Q: What does r2SCAN meta-GGA give for a neutral Co vacancy in FeCo3 in Fm-3m (site 8c at 0.25 0.25 0.25, Co-rich)?
A: The unrelaxed formation energy is 1.97 eV and the change of net moment is -1.9 μB.